According to PBEsol+DMFT at 600 K with a fixed double counting, paramagnetic, ScTaCo₆ in Fm3̄m (double counting: fixed, bands: pbesol, kelvin: 600) has a DMFT spectral gap in the paramagnetic state of 0.0 eV, a DMFT mass enhancement of 1.68, a DMFT electronic specific heat coefficient per formula unit of 48.0 mJ/(mol K²), a largest long-lived local moment along one axis in paramagnetic DMFT of 0.38 Bohr magnetons and a maximum root-mean-square z component of the instantaneous local moment in DMFT of 1.47 Bohr magnetons.

At the HSE06 level, Cs₂AgBr in P4/mmm shows a formation energy per atom of -0.91 eV per atom.

According to r2SCAN+rVV10, Fr₄PoSe in P4/mmm has a hole eff. mass (ab plane) of 2.8 m0 and an effective hole mass along the crystallographic c axis of 2.0 m0.

According to PBEsol, Y4SnSbS2 in P2/m (-2.4% biaxial strain in the (010) plane) has a mean atomic volume of 23.8 Å³/atom.

According to r2SCAN+rVV10 shifted to the HSE06 gap, TlCuTiTe₃ in P2₁/m has a refractive index n_b at 589 nm of 3.96, a refractive index at 589 nm for light polarized at 56° to a of 4.55 and a refractive index (589 nm, 33° from c) of 4.33.

According to r2SCAN, amorphous Fe78P12B10 (remark: a learned potential made the glass) has a mass density of 7.16 g/cm³.

At the r2SCAN level, Nb₂Ru in I4/mmm (remark: without LO-TO splitting) shows a top zone-centre optical mode of 258 cm-1.

At the r2SCAN level, Zr₅Mn₄Rh in P4/mmm shows a zz component of the Rh electric-field-gradient tensor in its principal axis system of -4.23 ×10²¹ V/m² and an asymmetry parameter of the electric field gradient at Rh of 0.00.

According to r2SCAN, TiVMo₆ in P4/mmm has an ε_1 at 633 nm of -2.4 and an imaginary permittivity ε″ at 633 nm of 30.

At the r2SCAN level, Ta₄N₅ in I4/m shows a bare Drude plasma energy of 5.39 eV, a minimum principal-axis bare plasma energy ħω_p,min of 2.97 eV, a ħω of the lowest plasmon of 3.05 eV, a threshold photon energy ħω_ib for interband absorption of 0.80 eV, a photon-energy span of the clear window above the plasmon of 0.00 eV and a Q_LSP (−ε′/ε″) at 633 nm of 0.05.

According to r2SCAN+rVV10, PbYb₂Se₄ in Pnma has a minimum Yb–Se interatomic distance of 2.79 Å and a minimum Pb–Se interatomic distance of 3.02 Å.

At the r2SCAN level, ordered Ga₀.₅Al₁.₅PBi in R3m (under biaxial strain of -1.5% in the (0001) plane) shows a lattice parameter a of 4.115 Å, a unit cell dimension c of 41.45 Å, a ρ of 5.166 g/cm³, a mean nearest-neighbour distance of 2.481 Å, a minimum first-shell coordination distance d_min of Ga of 2.469 Å and a distance from gallium to the furthest atom in its first coordination sphere of 2.730 Å.